DFT results

Crystal	Space group	Case	Method	Remark	Cleavage energy [J/m²]
Sc₂CF₂	No. 166	nanosheet, 1-layer	rev-vdW-DF2	-	0.21
Po₃Bi₂	No. 166	nanosheet, 3L	r²SCAN+D4	-	0.34
CoRe₂O₈	No. 164	nanosheet, 2L	rev-vdW-DF2	-	0.38
WMo₂Se₆	No. 8	nanosheet, 2L	MACE-MPA-0+D3(BJ) (machine-learned potential)	-	0.51
aluminium trichloride (AlCl₃)	No. 148	nanosheet, 1-layer	PET-OMAD-S+D3(BJ) (machine-learned potential)	-	0.25
InRhBr₆	No. 5	nanosheet, 1-layer	rev-vdW-DF2	-	0.20
La₂SeF₂Cl₂	No. 166	nanosheet, 2L	vdW-DF2	-	0.26
In₃Ga₃SeTe₅	No. 8	nanosheet, 1-layer	HSE06+D3	-	0.18
Sn₃S₅Se	No. 157	nanosheet, 2L	LDA	-	0.22
ZrTiS₂Se₂	No. 10	nanosheet, 2L	r²SCAN+D3(BJ)	-	0.39
RhTeBr	No. 156	nanosheet, 1-layer	PET-OMat-S+D3(BJ) (machine-learned potential)	-	0.40
Ag₂HfCl₆	No. 162	nanosheet, 4L	HSE06+D3	-	0.15
Ga₄TeS₃	No. 8	nanosheet, 1-layer	rVV10	-	0.30
neptunyl difluoride (NpO₂F₂)	No. 166	nanosheet, 1-layer	r²SCAN+rVV10	-	0.19
Sb₂S₂Te	No. 166	nanosheet, 1-layer	PBEsol+D3	-	0.56
NaOsOCl4	C2/m	sheet, 1 layer	rev-vdW-DF2	doubtful	0.22
TiP₂S₆	No. 146	nanosheet, 2L	r²SCAN+D3(BJ)	-	0.29
PoSbBr	No. 156	nanosheet, 2L	LDA	-	0.50
Nb₂MoSe₆	No. 12	nanosheet, 1-layer	rVV10	-	0.47
Mn₂NiO₈	No. 147	nanosheet, 2L	rVV10	-	0.33
W₂S₃Te	No. 10	nanosheet, 1-layer	rVV10	-	0.47
Sb2AsSe2	C2/m	sheet, 1 layer	HSE06+D3	-	0.40
TaMoS4	Pc	sheet, 2 layers	rVV10	-	0.51
ScBiSb2Se6	Cm	sheet, 1 layer	r²SCAN+D3(BJ)	-	0.33
titanium disulphide (TiS₂)	No. 186	nanosheet, 2L	rVV10	-	0.42
Hf₂Zr₂S₅Te₃	No. 6	nanosheet, 1-layer	r²SCAN+D3(BJ)-ATM	-	0.25
hafnium(IV) sulfide (HfS₂)	No. 166	nanosheet, 2L	MACE-MPA-0+D3(BJ) (machine-learned potential)	-	0.36
CdGeBr₄	No. 12	nanosheet, 1-layer	rev-vdW-DF2	-	0.20
HfTiS₄	No. 12	nanosheet, 4L	r²SCAN+rVV10	-	0.34
MnSnSe4	P2/m	sheet, 3 layers	rVV10	-	0.43
Ni₂BiS	No. 51	nanosheet, 2L	r²SCAN+rVV10	-	0.51
ZrPtSSe₃	No. 8	nanosheet, 1-layer	PET-OMat-S+D3(BJ) (machine-learned potential)	-	0.45